Simulation summary

- Ba2As2Se5 [P2_1]: r²SCAN net moment 0.00 μB per atom
- ScPuBr4 [P-1]: r2SCAN+rVV10 mean Bader basin volume (Sc) 13.4 Å³, mean Bader basin volume (Pu) 23.4 Å³, mean Bader basin volume (Br) 35.5 Å³